r²SCAN+rVV10 gives Sc4Bi3Te [Cmmm] a theoretical density of 7.36 g/cm³, a formation energy with respect to competing phases of 13 meV per atom, a cohesive energy per atom of 4.36 eV atom⁻¹ and a D(E_F) of 0.31 per eV per atom.
r2SCAN gives Ni3Cu4Ge2 [P-62m] a Ni 3d PDOS at E_F (states/eV/Ni atom) of 0.51, a Cu 3d PDOS at E_F (states/eV/Cu atom) of 0.080, a Ge 4s PDOS at E_F (states/eV/Ge atom) of 0.068 and a Ge 4p PDOS at E_F (states/eV/Ge atom) of 0.22.